Computed values

DFT (r2SCAN) predicts that Sc6C2O (C2/m) has a CIE 1976 lightness of 65, an a* of 9, a b* coordinate in CIELAB colour space of 5 and a CIELAB chroma C* of 10.

DFT (r2SCAN) predicts that TiMnAl6 (P4/mmm) has a CIE 1976 lightness of 82, an a* of -3, a b* coordinate in CIELAB colour space of 1 and a CIELAB chroma C* of 3.